With r2SCAN+rVV10, we obtain for Rb2CuPuBr6 in C2/m a volume of 32.8 Å³ per atom. With PET-OMat-S (machine-learned potential), we obtain for Mg5Ru4In in P4/mmm a volume of 16.9 Å³ per atom. With TM, we obtain for CsVTe3 in C2221 a volume of 33.0 Å³ per atom. Calculations on SrGeAs2 in I-42d with r2SCAN+rVV10 yield a volume of 26.3 Å³ per atom. Calculations on Ir4V2Ti2ScY in C222 ((001) in-plane biaxial strain of -1.5%) with HISS yield a volume of 17.6 Å³ per atom. Calculations on Al3Ni2Cr in P4/mmm with r²SCAN (remark: not the ground state) yield a volume of 12.5 Å³ per atom. With MACE-MPA-0 (machine-learned potential), we obtain for Al2ZnGeO6 in P-6m2 a volume of 11.0 Å³ per atom. With r²SCAN, we obtain for InZrHf in P4/nmm a volume of 23.1 Å³ per atom. With PBEsol, we obtain for ordered Ga0.375Al0.625P0.125As0.875 in Pm (uniaxial strain ε = -1.6% along [001]) a volume of 22.3 Å³ per atom. Calculations on D019 Mn3Ge with r²SCAN yield a volume of 14.1 Å³ per atom. With r2SCAN-L, we obtain for TaZrSi in P4/nmm a volume of 18.2 Å³ per atom. With r²SCAN, we obtain for Co2Y2C3 in P-4m2 a volume of 13.8 Å³ per atom. Calculations on NbTiSi in Pnma with r²SCAN yield a volume of 16.3 Å³ per atom. Calculations on Ce3Th3O11 in Pm with r2SCAN+U yield a volume of 15.3 Å³ per atom. Calculations on MoRb2O2F4 in Cmc2_1 with r²SCAN yield a volume of 16.7 Å³ per atom. With r2SCAN+rVV10, we obtain for Ni2Al3 in Immm ((100) in-plane biaxial strain of -2%) a volume of 12.7 Å³ per atom. Calculations on ZnSr2SbN in P2_1/m with r2SCAN+rVV10 yield a volume of 24.6 Å³ per atom. With HSE06+D3, we obtain for PtHfS4 in P-3m1 ((0001) in-plane biaxial strain of +2%) a volume of 21.2 Å³ per atom. Calculations on IrRu3 in Pmm2 with r²SCAN yield a volume of 13.7 Å³ per atom. With r2SCAN+rVV10, we obtain for ScCeTl2Te4 in P2/m a volume of 33.9 Å³ per atom. Calculations on TiCu2MgTe4 in Fmm2 with CHGNet 0.3.0 (machine-learned potential) yield a volume of 29.1 Å³ per atom. With r²SCAN, we obtain for Mn3VP4 in Pm a volume of 13.3 Å³ per atom. With r²SCAN, we obtain for MgGeS3O12 in R3c a volume of 12.8 Å³ per atom. Calculations on Li3NbSeTe3 in R3m with PBEsol yield a volume of 33.0 Å³ per atom. With HSE06, we obtain for La2AuAg3 in Pmm2 a volume of 25.1 Å³ per atom. With SOGGA11, we obtain for TiScS in P4/nmm a volume of 18.4 Å³ per atom. With rVV10, we obtain for C6H9N3S2 in P21 (-3% biaxial strain in the (001) plane) a volume of 10.9 Å³ per atom. With r2SCAN+rVV10, we obtain for Ag3ReBr6Cl2 in C2/m a volume of 26.4 Å³ per atom. With r²SCAN, we obtain for ordered Ga0.8Al0.2P0.2As0.8 in R3m ((0001) in-plane biaxial strain of -0.75%) a volume of 22.0 Å³ per atom. Calculations on MoTi5C6 in C2/m with r²SCAN yield a volume of 10.1 Å³ per atom. Calculations on AlAgMg2S4 in Aem2 with SOGGA11 yield a volume of 22.7 Å³ per atom. With r²SCAN, we obtain for AlCuPd4 in C2/m a volume of 14.0 Å³ per atom.